Simulation summary

Formula  Space group  Method  Result
Ba2MnSi2O7  C2/c  r²SCAN+U  unit cell volume 734.9 Å³; number of formula units Z 4
BiLa₄Sb₂Se  P2/m, no. 10  r²SCAN+rVV10  unit cell volume 268.3 Å³; number of atoms in the cell 8
PtPdGe  F-43m, no. 216  SCAN  unit cell volume 192.7 Å³; number of formula units Z 4; volume per atom 16.06 Å³
Zn₂BeSTe₂  P6₃mc, no. 186  HSE06  unit cell volume 284.4 Å³; number of atoms in the cell 12; volume per atom 23.70 Å³
rock-salt CaSe  Fm-3m, no. 225  PBEsol, at 300 K with vibrations, on the crystal relaxed again in that  unit cell volume 205.2 Å³; number of atoms in the cell 8
CsRbHCl  R3m  r²SCAN+rVV10  unit cell volume (hexagonal axes) 402.5 Å³; number of formula units Z 3; volume per atom 33.54 Å³
ikunolite (Bi4S3)  R-3m  r²SCAN+rVV10  unit cell volume (hexagonal axes) 598.3 Å³; number of formula units Z 3; volume per atom 28.49 Å³
CaAgO2  C2/m  r2SCAN  unit cell volume (Z = 4) 213.4 Å³
Bi₂SrK  P4/mmm, no. 123  r2SCAN  unit cell volume 153.8 Å³; number of formula units Z 1; volume per atom 38.44 Å³
PbAlNi  F-43m, no. 216  r2SCAN  unit cell volume (12 atoms) 220.7 Å³
SrH2  Fm-3m  r2SCAN  unit cell volume (12 atoms) 201.0 Å³
Ga₂Zn₂GdSr  P-3m1, no. 164  PET-OMat-S (machine-learned potential)  unit cell volume (6 atoms) 138.8 Å³; volume per atom 23.14 Å³
AuYSb₂  P4/nmm, no. 129  PBEsol  unit cell volume (Z = 2) 186.1 Å³; volume per atom 23.27 Å³
Y₄S₃O₄  Amm2, no. 38  r2SCAN  unit cell volume (Z = 2) 371.8 Å³
MgY2Ag  P4/mmm  LAK  unit cell volume 106.9 Å³; number of atoms in the cell 4; volume per atom 26.72 Å³
Cd₂MgSTe₂  P3m1, no. 156  PET-MAD-S 1.6 (machine-learned potential)  unit cell volume 185.4 Å³; number of formula units Z 1; volume per atom 30.90 Å³